First-principles data

We ran r²SCAN on Nb2NiGa3 in P63/mmc and found that its second-order elastic constant C11 is 309 GPa, its second-order elastic constant C12 is 98.0 GPa, its second-order elastic constant C13 is 110 GPa, its second-order elastic constant C33 is 353 GPa and its second-order elastic constant C44 is 111 GPa. We ran r²SCAN on Nb2Si2O8(SO4) in Cc and found that its second-order elastic constant C46 is -11.5 GPa. When Ag2BiGaS4 in Pmn21 is calculated with r²SCAN, the second-order elastic constant C44 is 6.4 GPa, the second-order elastic constant C55 is 14.1 GPa and the second-order elastic constant C66 is 13.3 GPa. We ran r²SCAN on Mn2Pd6Pt in C2/m and found that its second-order elastic constant C44 is 88.2 GPa, its second-order elastic constant C55 is 85.9 GPa, its second-order elastic constant C66 is 93.9 GPa, its second-order elastic constant C15 is 1.8 GPa, its second-order elastic constant C25 is 1.2 GPa and its second-order elastic constant C35 is 1.4 GPa. We ran r²SCAN on Mg2Pd5Pt4 in P-1 and found that its second-order elastic constant C44 is 60.6 GPa, its second-order elastic constant C55 is 73.3 GPa, its second-order elastic constant C66 is 51.8 GPa, its second-order elastic constant C14 is 7.1 GPa, its second-order elastic constant C15 is -6.4 GPa and its second-order elastic constant C16 is 21.0 GPa. We ran r²SCAN on Ba3As2O6 in P-1 and found that its second-order elastic constant C24 is -3.5 GPa, its second-order elastic constant C25 is -1.2 GPa, its second-order elastic constant C26 is 1.5 GPa, its second-order elastic constant C34 is -5.2 GPa, its second-order elastic constant C35 is -0.5 GPa and its second-order elastic constant C36 is -1.1 GPa. We ran r²SCAN on LaPdAl in P-62m and found that its second-order elastic constant C11 is 106 GPa, its second-order elastic constant C12 is 54.6 GPa, its second-order elastic constant C13 is 70.2 GPa, its second-order elastic constant C33 is 156 GPa and its second-order elastic constant C44 is 42.8 GPa. We ran r²SCAN on MnGa2Se2S2 in P1 and found that its second-order elastic constant C11 is 58.5 GPa, its second-order elastic constant C12 is 27.6 GPa, its second-order elastic constant C13 is 35.4 GPa, its second-order elastic constant C22 is 59.5 GPa, its second-order elastic constant C23 is 35.4 GPa and its second-order elastic constant C33 is 63.5 GPa. When Sr3Ir2In3 in Cmcm is calculated with r²SCAN, the second-order elastic constant C44 is 20.7 GPa, the second-order elastic constant C55 is 17.5 GPa and the second-order elastic constant C66 is 23.1 GPa. When Sr2Au3Al in Pmm2 is calculated with r²SCAN, the second-order elastic constant C44 is 14.2 GPa, the second-order elastic constant C55 is 21.1 GPa and the second-order elastic constant C66 is 23.7 GPa. When NiCo(PO4)2 in P21/m is calculated with r2SCAN+U, the second-order elastic constant C46 is 2.9 GPa. We ran r2SCAN+rVV10 on CsAgPSe3 in P21/c and found that its second-order elastic constant C44 is 12.9 GPa, its second-order elastic constant C55 is 6.0 GPa, its second-order elastic constant C66 is 8.0 GPa, its second-order elastic constant C15 is -6.4 GPa, its second-order elastic constant C25 is 1.8 GPa and its second-order elastic constant C35 is 1.4 GPa.